{"compound": "strontium tin fluoride SrSnF₆", "space_group": "P312, trigonal", "method": "MS0", "volume of the conventional unit cell [Å³]": 139.1, "number of atoms in the cell": 8, "volume per atom [Å³]": 17.38}
{"compound": "Ge₃Si₄C₃", "space_group": "R3m, rhombohedral", "method": "DFT-PBEsol", "volume of the conventional unit cell (hexagonal axes) [Å³]": 442.3, "number of atoms in the cell": 30}
{"compound": "silver germanide Ag₆Ge", "space_group": "P6₃/m, hexagonal", "method": "r2SCAN+rVV10", "volume of the conventional unit cell [Å³]": 237.6, "number of formula units Z": 2, "volume per atom [Å³]": 16.97}
{"compound": "vanadium tungsten oxide VWO₅", "space_group": "Pmm2, orthorhombic", "method": "PET-OMat-S (machine-learned potential)", "volume of the conventional unit cell [Å³]": 186.9, "number of atoms in the cell": 14}
{"compound": "wulfenite (PbMoO4)", "space_group": "I41/a", "method": "DFT-PBEsol", "volume of the conventional unit cell (24 atoms) [Å³]": 352.6}
{"compound": "Cs2As3", "space_group": "Fmmm", "method": "AM05", "volume of the conventional unit cell (Z = 8) [Å³]": 1626}
{"compound": "α-GeTe", "space_group": "R3m", "method": "MACE-MPA-0 (machine-learned potential)", "volume of the conventional unit cell (hexagonal axes) [Å³]": 171.5, "number of atoms in the cell": 6, "volume per atom [Å³]": 28.59}
{"compound": "InPS₄", "space_group": "I4̄, tetragonal", "method": "DFT-PBEsol", "volume of the conventional unit cell [Å³]": 285.1, "number of formula units Z": 2, "volume per atom [Å³]": 23.76}
{"compound": "VZrTeS₇", "space_group": "P1, triclinic", "method": "DFT-PBEsol", "volume of the conventional unit cell [Å³]": 191.9, "number of atoms in the cell": 10, "volume per atom [Å³]": 19.19}
{"compound": "yttrium molybdenum oxide Y₆MoO₁₂", "space_group": "R3̄, rhombohedral", "method": "DFT-HSE06", "volume of the conventional unit cell (hexagonal axes) [Å³]": 762.7, "number of atoms in the cell": 57}
{"compound": "MnZnTe2", "space_group": "R-3m", "method": "CHGNet 0.3.0 (machine-learned potential)", "volume of the conventional unit cell (hexagonal axes, 12 atoms) [Å³]": 293.8}
{"compound": "zinc-blende CdS", "space_group": "F-43m", "method": "DFT (LDA)", "volume of the conventional unit cell [Å³]": 192.4, "number of atoms in the cell": 8, "volume per atom [Å³]": 24.05}
{"compound": "NbMnRhAl", "space_group": "F-43m", "method": "OFR2", "volume of the conventional unit cell (Z = 4) [Å³]": 220.4, "volume per atom [Å³]": 13.77}
{"compound": "In-Cu-Ag compound In₂CuAg", "space_group": "Pm, monoclinic", "method": "PET-MAD-S 1.6 (machine-learned potential)", "volume of the conventional unit cell [Å³]": 76.75, "number of atoms in the cell": 4}
{"compound": "CdCu₂GeTe₄", "space_group": "I4̄2m, tetragonal", "method": "r2SCAN+D3(BJ)-ATM", "volume of the conventional unit cell [Å³]": 451.9, "number of atoms in the cell": 16, "volume per atom [Å³]": 28.25}
{"compound": "lithium magnesium zirconium selenide Li₂MgZrSe₄", "space_group": "P2/m, monoclinic", "method": "DFT-PBEsol", "volume of the conventional unit cell [Å³]": 159.8, "number of formula units Z": 1}
{"compound": "Ce₂HTe₂F", "space_group": "P6̄m2, hexagonal", "method": "DFT-r2SCAN", "volume of the conventional unit cell (Z = 1) [Å³]": 138.1}
{"compound": "C₉H₆FNO₂", "space_group": "P2₁/c, monoclinic", "method": "r2SCAN+rVV10", "volume of the conventional unit cell [Å³]": 719.0, "number of atoms in the cell": 76, "volume per atom [Å³]": 9.460}
{"compound": "SnIn₄C₂Se", "space_group": "P6̄m2, hexagonal", "method": "PET-MAD-S 1.6 (machine-learned potential)", "volume of the conventional unit cell (8 atoms) [Å³]": 152.5}
{"compound": "rock salt uranium monoantimonide", "method": "DFT-PBEsol", "volume of the conventional unit cell (8 atoms) [Å³]": 226.1, "volume per atom [Å³]": 28.26}
{"compound": "diamond-cubic Ge", "space_group": "Fd-3m", "method": "revTPSS", "volume of the conventional unit cell [Å³]": 185.9, "number of atoms in the cell": 8, "volume per atom [Å³]": 23.24}
{"compound": "3R-LiTiS2", "space_group": "R-3m", "method": "r2SCAN+rVV10", "volume of the conventional unit cell (hexagonal axes, Z = 3) [Å³]": 192.0, "volume per atom [Å³]": 16.00}
{"compound": "In₂SeS", "space_group": "P2₁/m, monoclinic", "method": "r2SCAN+D3(BJ)", "volume of the conventional unit cell [Å³]": 225.4, "number of formula units Z": 2}
{"compound": "Sn2Cd2Se3Te", "space_group": "Pmmm", "method": "PET-OMat-S (machine-learned potential)", "volume of the conventional unit cell (8 atoms) [Å³]": 216.5, "volume per atom [Å³]": 27.06}